Calculated properties

compound & space group & system & functional & remark & result \\
\hline
K2LiAlSb2 & Ibam & - & PBE & - & volume 31 Å³ per atom \\
La3IrIn(110) & Pm-3m & alt. termination & PBE & perhaps lowered by a distortion & surface energy 0.7 J/m² \\